Computed values

With r2SCAN, we obtain for Li11Nb12O36 (space group P1, triclinic) an elastic constant C45 of -3.1 GPa, an elastic constant C46 of -2.8 GPa and an elastic constant C56 of -8.2 GPa.
With r2SCAN+U+rVV10, we obtain for Ti7Br16 (space group P2_1/c, monoclinic) an elastic constant C46 of -1.7 GPa.
Calculations on Sr5Ag2Ga (space group I4/mcm, tetragonal) with r2SCAN yield an elastic constant C11 of 39.2 GPa, an elastic constant C12 of 20.1 GPa, an elastic constant C13 of 18.3 GPa, an elastic constant C33 of 33.5 GPa, an elastic constant C44 of 11.4 GPa and an elastic constant C66 of 15.6 GPa.
Calculations on ScRhCuSi2 (space group I-4m2, tetragonal) with r2SCAN yield an elastic constant C11 of 207 GPa, an elastic constant C12 of 93.1 GPa, an elastic constant C13 of 133 GPa, an elastic constant C33 of 254 GPa, an elastic constant C44 of 68.4 GPa and an elastic constant C66 of 55.8 GPa.
Calculations on RhSi4P4 (space group P1, triclinic) with r2SCAN yield an elastic constant C45 of 5.7 GPa, an elastic constant C46 of 7.3 GPa and an elastic constant C56 of -6.1 GPa.
With r2SCAN+U, we obtain for CaNiRhO4 (space group C2/c, monoclinic) an elastic constant C46 of -5.8 GPa.
Calculations on Ba3SrMg2Si4O14 (space group Cm, monoclinic) with r2SCAN yield an elastic constant C46 of -1.4 GPa.
With r2SCAN+rVV10, we obtain for CrV2S6 (space group P2/c, monoclinic) an elastic constant C46 of 20.2 GPa.
With r2SCAN, we obtain for Fe3RhAs4 (space group Pm, monoclinic) an elastic constant C46 of -5.5 GPa.
Calculations on Mn(IO3)2 (space group P21) with r2SCAN and HSE06 yield an elastic constant C46 of 0.1 GPa.
Calculations on Li2ZnSnS4 (space group Pc) with r2SCAN yield an elastic constant C44 of 21.1 GPa, an elastic constant C55 of 19.4 GPa, an elastic constant C66 of 16.3 GPa, an elastic constant C15 of -0.2 GPa, an elastic constant C25 of -0.1 GPa and an elastic constant C35 of 0.4 GPa.
With r2SCAN, we obtain for Zr6CoAl2 (space group P-62m) an elastic constant C11 of 191 GPa, an elastic constant C12 of 74.2 GPa, an elastic constant C13 of 69.4 GPa, an elastic constant C33 of 183 GPa and an elastic constant C44 of 56.7 GPa.
With r2SCAN, we obtain for Zr5Pb3P (space group P6_3/mcm, hexagonal) an elastic constant C11 of 216 GPa, an elastic constant C12 of 73.8 GPa, an elastic constant C13 of 60.7 GPa, an elastic constant C33 of 170 GPa and an elastic constant C44 of 64.3 GPa.
Calculations on YAlO3 (space group Imma, orthorhombic) with r2SCAN yield an elastic constant C44 of 128 GPa, an elastic constant C55 of 93.0 GPa and an elastic constant C66 of 64.4 GPa.
Calculations on Hf2Rh3Pd3 (space group Pmmm, orthorhombic) with r2SCAN yield an elastic constant C44 of 129 GPa, an elastic constant C55 of 130 GPa and an elastic constant C66 of 126 GPa.
Calculations on La2C2F (space group C2/c, monoclinic) with r2SCAN yield an elastic constant C11 of 74.2 GPa, an elastic constant C12 of 36.0 GPa, an elastic constant C13 of 52.9 GPa, an elastic constant C22 of 85.7 GPa, an elastic constant C23 of 41.0 GPa and an elastic constant C33 of 142 GPa.
Calculations on Zr5N2 (space group C2/c) with r2SCAN yield an elastic constant C11 of 265 GPa, an elastic constant C12 of 111 GPa, an elastic constant C13 of 73.6 GPa, an elastic constant C22 of 227 GPa, an elastic constant C23 of 143 GPa and an elastic constant C33 of 238 GPa.
Calculations on La4Bi2O (space group I4/mmm) with r2SCAN+rVV10 yield an elastic constant C11 of 132 GPa, an elastic constant C12 of 49.1 GPa, an elastic constant C13 of 42.8 GPa, an elastic constant C33 of 78.1 GPa, an elastic constant C44 of 22.1 GPa and an elastic constant C66 of 43.6 GPa.
Calculations on CuNiSe2 (space group P-1, triclinic) with r2SCAN yield an elastic constant C11 of 128 GPa, an elastic constant C12 of 53.9 GPa, an elastic constant C13 of 69.3 GPa, an elastic constant C22 of 92.4 GPa, an elastic constant C23 of 22.3 GPa and an elastic constant C33 of 108 GPa.
With r2SCAN, we obtain for MoPt2-type CrNi2 an elastic constant C44 of 155 GPa, an elastic constant C55 of 58.2 GPa and an elastic constant C66 of 152 GPa.
Calculations on C4H5EuN2O7S (space group P2_1/c, monoclinic) with r2SCAN+rVV10 yield an elastic constant C44 of 11.4 GPa, an elastic constant C55 of 21.8 GPa, an elastic constant C66 of 6.2 GPa, an elastic constant C15 of 8.9 GPa, an elastic constant C25 of 1.7 GPa and an elastic constant C35 of 4.9 GPa.
With r2SCAN, we obtain for CaCuW2O8 (space group P-1, triclinic) an elastic constant C24 of -31.8 GPa, an elastic constant C25 of -22.0 GPa, an elastic constant C26 of -11.3 GPa, an elastic constant C34 of -9.9 GPa, an elastic constant C35 of 14.5 GPa and an elastic constant C36 of -5.3 GPa.
Calculations on CeRu4As12 (space group Im-3, cubic) with r2SCAN yield an elastic constant C11 of 269 GPa, an elastic constant C12 of 71.0 GPa and an elastic constant C44 of 83.0 GPa.
Calculations on Ba3Cu2RuO9 (space group P-3m1, trigonal) with r2SCAN yield an elastic constant C11 of 228 GPa, an elastic constant C12 of 92.6 GPa, an elastic constant C13 of 62.4 GPa, an elastic constant C33 of 231 GPa, an elastic constant C44 of 43.0 GPa and an elastic constant C14 of 31.2 GPa.
Calculations on CuAs2O6 (space group C2/m, monoclinic) with r2SCAN yield an elastic constant C44 of 12.1 GPa, an elastic constant C55 of 53.4 GPa, an elastic constant C66 of 101 GPa, an elastic constant C15 of 24.0 GPa, an elastic constant C25 of 8.7 GPa and an elastic constant C35 of 43.5 GPa.
With r2SCAN, we obtain for Fe3Co3Si2 (space group Pmmm, orthorhombic) an elastic constant C11 of 411 GPa, an elastic constant C12 of 100 GPa, an elastic constant C13 of 180 GPa, an elastic constant C22 of 421 GPa, an elastic constant C23 of 170 GPa and an elastic constant C33 of 302 GPa.
With r2SCAN, we obtain for AuInS (space group P21/c) an elastic constant C44 of 12.5 GPa, an elastic constant C55 of 12.8 GPa, an elastic constant C66 of 46.9 GPa, an elastic constant C15 of 10.2 GPa, an elastic constant C25 of -0.5 GPa and an elastic constant C35 of -3.2 GPa.
Calculations on ZnGeAsP (space group Cc, monoclinic) with r2SCAN yield an elastic constant C46 of -0.3 GPa.
With r2SCAN+rVV10, we obtain for Ba2MgHfS5 (space group Cmc21) an elastic constant C11 of 107 GPa, an elastic constant C12 of 27.6 GPa, an elastic constant C13 of 35.7 GPa, an elastic constant C22 of 64.4 GPa, an elastic constant C23 of 36.8 GPa and an elastic constant C33 of 68.0 GPa.
Calculations on La2ScCrSe6 (space group P2_1/c, monoclinic) with r2SCAN yield an elastic constant C44 of 43.6 GPa, an elastic constant C55 of 28.0 GPa, an elastic constant C66 of 40.7 GPa, an elastic constant C15 of 0.5 GPa, an elastic constant C25 of 0.0 GPa and an elastic constant C35 of -0.7 GPa.
With r2SCAN, we obtain for PdV2S4 (space group P-1, triclinic) an elastic constant C11 of 111 GPa, an elastic constant C12 of 42.8 GPa, an elastic constant C13 of 56.6 GPa, an elastic constant C22 of 142 GPa, an elastic constant C23 of 56.6 GPa and an elastic constant C33 of 136 GPa.
Calculations on ScPS4 (space group P-1, triclinic) with r2SCAN+rVV10 yield an elastic constant C11 of 91.5 GPa, an elastic constant C12 of 7.7 GPa, an elastic constant C13 of 12.5 GPa, an elastic constant C22 of 71.9 GPa, an elastic constant C23 of 7.1 GPa and an elastic constant C33 of 27.3 GPa.